Calculated properties

crystal	space group	functional	remark	result
Pt8Si3Ge	I4/mmm	DFT (PBEsol)	-	unit cell volume 373.7 Å³; number of atoms in the cell 24
orthorhombic AlB$_{3}$P$_{2}$Sb$_{2}$	Cmm2, orthorhombic	r2SCAN+SOC	-	unit cell volume 272.6 Å³; number of atoms in the cell 16
rhombohedral Sr$_{2}$Sc$_{2}$O$_{5}$	R$\bar{3}$m, rhombohedral	r2SCAN+rVV10	-	volume of the conventional unit cell (hexagonal axes, 54 atoms) 723.6 Å³
rhombohedral Co$_{3}$PdGeSi$_{3}$	R3, rhombohedral	MACE-MPA-0 (machine-learned potential)	-	volume of the unit cell (hexagonal axes) 286.4 Å³; number of atoms in the cell 24
PtSnS2Te2	P3m1	DFT-LDA	doubtful: it relaxed to a cell whose proportions differ from the given one's by over 8%	cell volume (Z = 1) 139.4 Å³
trigonal FeMnCo$_{2}$Ni$_{8}$	P$\bar{3}$1m, trigonal	HSE06 hybrid DFT	-	unit cell volume 140.2 Å³; number of atoms in the cell 12
trigonal SrCd$_{2}$H$_{6}$	P$\bar{3}$1m, trigonal	r2SCAN meta-GGA	-	unit cell volume 127.7 Å³; number of atoms in the cell 9; volume per atom 14.19 Å³
hexagonal Pd$_{3}$Pt$_{3}$In	P6$_{3}$/m, hexagonal	r2SCAN meta-GGA	-	unit cell volume 220.4 Å³; number of atoms in the cell 14; volume per atom 15.74 Å³
half-Heusler LiZnAs	-	DFT (PBEsol)	-	unit cell volume 203.5 Å³; number of formula units Z 4
CsCl-type CsI	Pm$\bar{3}$m, cubic	PBEsol+D3(BJ)	-	cell volume (2 atoms) 85.16 Å³; volume per atom 42.58 Å³
orthorhombic Hg$_{3}$Ag$_{3}$P$_{2}$	Pmmm, orthorhombic	DFT (PBEsol)	-	cell volume V (8 atoms) 204.9 Å³; volume per atom 25.62 Å³
tetragonal Ba$_{2}$Nb$_{5}$O$_{9}$	P4/mmm, tetragonal	r2SCAN+rVV10	-	cell volume (16 atoms) 212.2 Å³